Ga2Mn2Y2B (C2/m, #12) | GGA-PBEsol | unit cell volume (Z = 2) 227.4 Å³
MoRu (P4/mmm) | MACE-MPA-0 (machine-learned potential) | unit cell volume (Z = 1) 29.90 Å³